{"formula": "Ge2NaO6Sc pyroxene", "case": "temperature: 300, mass of: Ge, mass: 28.1", "xc": "Boltzmann equation in r²SCAN, with Ge's mass set to 28.1", "average lattice thermal conductivity at room temperature (BTE, r2SCAN) with the atomic mass of one element changed [W/(m K)]": 2.97, "lattice thermal conductivity along the most conductive direction at room temperature (BTE, r2SCAN, atomic mass of one element changed) [W/(m K)]": 4.09, "smallest principal component of the lattice thermal conductivity tensor at room temperature from the Boltzmann transport equation with r²SCAN and a modified mass for one element [W/(m K)]": 2.34, "r2SCAN-BTE phonon thermal conductivity anisotropy factor (highest/lowest direction) at room temperature after changing the atomic mass of one element": 1.75, "mean phonon thermal conductivity of the isotopically pure crystal at room temperature from the Boltzmann transport equation in r2SCAN, with the mass of one element altered [W/(m K)]": 2.98, "average frequency-normalised phonon broadening at room temperature from Boltzmann transport in r2SCAN with a modified mass for one element [%]": 3.40}
{"formula": "Lu4HfGe2O12", "sg": "C2/m", "case": "temperature: 300, mass of: Hf, mass: 91.2", "xc": "Boltzmann equation in r²SCAN, with Hf's mass set to 91.2", "average lattice thermal conductivity at room temperature (BTE, r2SCAN) with the atomic mass of one element changed [W/(m K)]": 12.04, "lattice thermal conductivity along the most conductive direction at room temperature (BTE, r2SCAN, atomic mass of one element changed) [W/(m K)]": 12.94, "smallest principal component of the lattice thermal conductivity tensor at room temperature from the Boltzmann transport equation with r²SCAN and a modified mass for one element [W/(m K)]": 11.17, "r2SCAN-BTE phonon thermal conductivity anisotropy factor (highest/lowest direction) at room temperature after changing the atomic mass of one element": 1.16, "mean phonon thermal conductivity of the isotopically pure crystal at room temperature from the Boltzmann transport equation in r2SCAN, with the mass of one element altered [W/(m K)]": 12.11, "average frequency-normalised phonon broadening at room temperature from Boltzmann transport in r2SCAN with a modified mass for one element [%]": 1.35}
{"formula": "Mg3O4Zn", "sg": "Pm-3m, no. 221", "case": "temperature: 300, grain: 20, mass of: Zn, mass: 24.3", "xc": "Boltzmann equation in r²SCAN, with Zn's mass set to 24.3", "average lattice thermal conductivity at room temperature (BTE, r2SCAN) with the atomic mass of one element changed [W/(m K)]": 39.82, "lattice thermal conductivity along the most conductive direction at room temperature (BTE, r2SCAN, atomic mass of one element changed) [W/(m K)]": 39.82, "smallest principal component of the lattice thermal conductivity tensor at room temperature from the Boltzmann transport equation with r²SCAN and a modified mass for one element [W/(m K)]": 39.82, "r2SCAN-BTE phonon thermal conductivity anisotropy factor (highest/lowest direction) at room temperature after changing the atomic mass of one element": 1.00, "mean phonon thermal conductivity of the isotopically pure crystal at room temperature from the Boltzmann transport equation in r2SCAN, with the mass of one element altered [W/(m K)]": 41.89, "average frequency-normalised phonon broadening at room temperature from Boltzmann transport in r2SCAN with a modified mass for one element [%]": 1.06}
{"formula": "CuTe2Y", "sg": "P3m1, no. 156", "case": "temperature: 300, mass of: Cu, mass: 107.9", "xc": "Boltzmann equation in r²SCAN, with Cu's mass set to 107.9", "average lattice thermal conductivity at room temperature (BTE, r2SCAN) with the atomic mass of one element changed [W/(m K)]": 2.88, "lattice thermal conductivity along the most conductive direction at room temperature (BTE, r2SCAN, atomic mass of one element changed) [W/(m K)]": 3.12, "smallest principal component of the lattice thermal conductivity tensor at room temperature from the Boltzmann transport equation with r²SCAN and a modified mass for one element [W/(m K)]": 2.42, "r2SCAN-BTE phonon thermal conductivity anisotropy factor (highest/lowest direction) at room temperature after changing the atomic mass of one element": 1.29, "mean phonon thermal conductivity of the isotopically pure crystal at room temperature from the Boltzmann transport equation in r2SCAN, with the mass of one element altered [W/(m K)]": 2.90, "average frequency-normalised phonon broadening at room temperature from Boltzmann transport in r2SCAN with a modified mass for one element [%]": 2.91}